DFT results

## trigonal LiIrTe2 (lithium iridium telluride) (space group No. 164)
r2SCAN results
remark: without LO-TO splitting
ω_max(Γ): 250 cm-1

## tetragonal BiCu2InSe4 (bismuth copper indium selenide) (space group No. 121)
r2SCAN+rVV10 results
remark: without LO-TO splitting
ω_max(Γ): 207 cm-1